Calculated properties

| formula | space group | experiment | theory | bulk modulus [GPa] |
|---|---|---|---|---|
| Pt | Fm-3m | bulk modulus 278.3 GPa (fcc) | LAK | 208 |
| Li2CdSn | F-43m, no. 216 | - | PET-MAD-S 1.6 (machine-learned potential) | 42 |
| Zr4InN | P2/m, no. 10 | - | r2SCAN | 122 |
| Ni2CuSi | I4/mmm, no. 139 | - | PET-OMat-S (machine-learned potential) | 197 |